Computed values

ScZr2Si2 (P4/mbm) by r2SCAN => ΔH_f -0.87 eV/atom
alpha-TiPt by revPBE+D3 => ΔH_f -0.96 eV/atom
ZrSeS2 (P2_1/m) by r2SCAN+rVV10 => ΔH_f -1.33 eV/atom
CaY2Ag6 (P6/mmm) by PBEsol => ΔH_f -0.26 eV/atom
MgBeGe2As4 (I-4) by HSE06 (remark: doubtful: it includes the strain energy of another functional's geometry) => ΔH_f -0.26 eV/atom
Zn7Ga5 (C2/m) by r2SCAN => ΔH_f 0.09 eV/atom
FePtP6 (Pn-3) by r2SCAN => ΔH_f -0.52 eV/atom
Sc2IrZn (Fm-3m) by r2SCAN => ΔH_f -0.78 eV/atom
SiSbTe3 (R-3) by MACE-MPA-0+D3(BJ) (machine-learned potential) => ΔH_f -0.09 eV/atom
Tl3Cr2SbSe6 (C2/m) by r2SCAN+rVV10 => ΔH_f -0.59 eV/atom
Sr2ScGaS5 (Cmc2_1) by r2SCAN => ΔH_f -1.97 eV/atom
HfZrAg10 (I4/mmm) by r2SCAN => ΔH_f 0.02 eV/atom